Calculated properties

Ge2 Pd1 Pt7 Si6 (Pm), neutral Pt vacancy (site 3 of 7), 32-atom simulation cell
functional: SOGGA
density of states within about 0.4 eV of the Fermi level: 0.255 states/eV per atom

laurionite-type Ba(OH)I, (0 0 1) surface, terminated by I over H
functional: r2SCAN+rVV10
filled surface states above valence top: 0.45 eV
empty surface states below conduction bottom: 0.19 eV
tensile surface stress averaged over directions: 0.2 N/m

Br3 N1 W1 (P1̄)
functional: r2SCAN+rVV10
energy above hull: 0.0 meV/atom
cohesive energy: 4.10 eV/atom
density: 5.26 g/cm³
formation energy with spin-orbit coupling: -0.558 eV/atom

Mg2 S4 Sn1 (Pnma), S vacancy, Wyckoff 8d, x = 0.17, y = 0.5, z = 0.24, optimal growth conditions for forming this defect
functional: r2SCAN with HSE06 band edges
remark: further charges may be stable
formation energy with Fermi level at valence band top (charge +2): -0.90 eV
formation energy with Fermi level at valence band top (charge +1): 0.22 eV
formation energy with Fermi level at valence band top (charge 0): 1.24 eV

F6 K1 Tl2 Tm1 (P2₁/c)
functional: r2SCAN shifted to the HSE06 gap
refractive index at long wavelengths: 1.65
electronic permittivity: 2.73
refractive index at 589 nm: 1.68
birefringence at long wavelengths: 0.011
birefringence at 589 nm: 0.012
Abbe number: 37

Ga3AlTeSe3 (P3m1), +1.5% biaxial strain in the (0001) plane
functional: GLLB-SC
calculated band gap: 0.81 eV

Ag6 Cu1 (R3̄m), neutral Ag vacancy (site 3 of 3), 28-atom host supercell, Ag-rich regime
functional: SOGGA
remark: doubtful: it includes the strain energy of another functional's geometry
defect formation energy: 1.19 eV

F5 Sb1 (C2/c), (5 1 0) surface, terminated by F (out of 5 F) over 2 F (out of 5 F), 3 F (out of 5 F), 2 Sb, 4 F (out of 5 F) and 5 F
functional: r2SCAN+rVV10
tensile surface stress averaged over directions: 0.0 N/m

Eu1 I4 La1 (C2/c), at T = 600 K
functional: r2SCAN+rVV10
cubic forces at classical thermal displacements percent of harmonic: 30
four phonon percent of heat carrying phonons scattering: 12
tunnelling percent of conductivity: 33

Al3 Cs2 F12 Na1 (R3̄m), conduction electrons
functional: r2SCAN+SOC
highest power factor over relaxation time (300 K): 2.9 ×10¹⁰ W/(m K² s)
highest power factor over relaxation time (600 K): 8.2 ×10¹⁰ W/(m K² s)
highest power factor over relaxation time (900 K): 15 ×10¹⁰ W/(m K² s)

LaAg2Al4Si (P4/nmm)
functional: r2SCAN
shear modulus: 49.0 GPa
Young's modulus: 125 GPa
Poisson ratio: 0.27
density: 5.24 g/cm³
hydrostatic bulk modulus: 90.8 GPa
universal anisotropy index: 0.30

Ba2MgAl7 (P-4m2), on the lattice of Ba2ZnAl7
functional: LDA
remark: doubtful
density of states within about 0.2 eV of the Fermi level: 0.272 states/eV per atom